We ran HSE06 hybrid DFT on NaCuSc2Se4 (Cmcm, no. 63) and found that its computed minimum direct band gap is 1.60 eV and its computed E_g (with SOC) is 1.35 eV.
When MgGa2Se3Te (P1, no. 1) is calculated with DFT (PBEsol), the K_0 is 34 GPa.
When Ba2LaZn2TaO8 (P4/mmm) is calculated with HSE06 + spin-orbit coupling, the intrinsic Seebeck coefficient at 600 K with DOS scattering is -748 uV/K and the intrinsic Seebeck coefficient at 900 K with DOS scattering is -550 uV/K.
When V2Nb3N5 (P-6m2, no. 187) is calculated with HSE06 hybrid DFT, the electronic DOS in a window of about ±0.2 eV centered on the Fermi energy is 0.041 states/eV per atom.